Computed values

## PdSi2P3 (Imm2)
r2SCAN results
daylight through a 10 nm film: 33 %
width of hyperbolic range: 0.43 eV
mean interband ε2 from 800 to 2500 nm: 6.2

## BaPdInGa (R3m)
r2SCAN results
daylight through a 10 nm film: 54 %
width of hyperbolic range: 0.00 eV
mean interband ε2 from 800 to 2500 nm: 24

## La5NS4 (R-3m)
r2SCAN results
daylight through a 10 nm film: 82 %
width of hyperbolic range: 0.00 eV
mean interband ε2 from 800 to 2500 nm: 5.8

## LiY3S4 (Pm-3m)
r2SCAN results
daylight through a 10 nm film: 86 %
mean interband ε2 from 800 to 2500 nm: 0.47

## RaLaCl4 (C2/c)
r2SCAN+rVV10 results
daylight through a 10 nm film: 83 %
width of hyperbolic range: 0.87 eV
mean interband ε2 from 800 to 2500 nm: 0.38

## Ca3Hg2 (P4/mbm)
r2SCAN results
daylight through a 10 nm film: 46 %
width of hyperbolic range: 0.00 eV
mean interband ε2 from 800 to 2500 nm: 32

## ScSe (P6_3/mmc)
r2SCAN results
daylight through a 10 nm film: 68 %
width of hyperbolic range: 0.00 eV
mean interband ε2 from 800 to 2500 nm: 20

## GeI3Br4 (Amm2)
r2SCAN+rVV10 results
daylight through a 10 nm film: 86 %
width of hyperbolic range: 1.66 eV
mean interband ε2 from 800 to 2500 nm: 0.03